formula; symmetry; system; theory; result
Tl2Cu6SeS3; Cm, No. 8; -; PET-OMat-S (machine-learned potential); "vt (polycrystal) 1.368 km s⁻¹; Debye temperature (elastic) 172.2 K"
Sr2CoF6; P2_1/c, No. 14; -; r²SCAN+U and HSE06; static dielectric constant 7.0
Sc2InAl3N6; P3m1, No. 156; -; PET-MAD-S 1.6 (machine-learned potential); volume 10.0 Å³/atom
YScCTe; P-3m1, No. 164; -; DFT-r2SCAN; "bandwidth of hyperbolic dispersion 0.06 eV; mean ε2 over 800–2500 nm (interband only, no Drude term) 5.6"
AuIn5Se8; F-43m, No. 216; -; r²SCAN+rVV10; calculated E_gap 0.00 eV
Ba4SrRu3O12; P6_3mc, No. 186; -; DFT-r2SCAN; "Curie temperature (Tc) 174 K; magnetic transition temperature from mean-field theory (MFT) 403 K; asymptotic Curie temperature -133 K; magnon bandwidth 161 meV; Dsw 501 meV Å²; exchange constant A 1.4 pJ/m"
CaSn2Te4(0001) surface; R-3m, No. 166; -; r²SCAN+rVV10; surface energy 0.18 J m-2
Ba3Fe2SnO9; P-3m1, No. 164; -; r²SCAN+U; "nearest-neighbour bond length d(Fe–O) 1.96 angstrom; nearest-neighbour bond length d(Sn–O) 2.07 angstrom; nearest-neighbour bond length d(Ba–O) 2.82 angstrom"
La2Cu2O5; C2/m, No. 12; -; DFT-r2SCAN; "phonon cutoff frequency 664 cm-1; highest zone-center longitudinal optical phonon frequency 664 cm-1; arithmetic mean of the phonon frequencies 279 cm-1; Debye temperature from the mean phonon frequency 536 K; largest phonon DOS gap 24 cm-1; vibrational energy at 0 K 51.9 meV atom⁻¹"
FeRh6Ir; Fm-3m, No. 225; -; DFT-r2SCAN; magnitude of ms(Fe) with SOC 3.47 μB
ScAgGaSn; Pmmm, No. 47; -; DFT-PBEsol; calculated E_gap 0.00 eV
Ba2BN2F; Pnma, No. 62; electrons; r²SCAN + SOC; maximum PF/τ at 300 K with a Seebeck coefficient of at least 100 μV/K in magnitude 13 ×10¹⁰ W/(m K² s)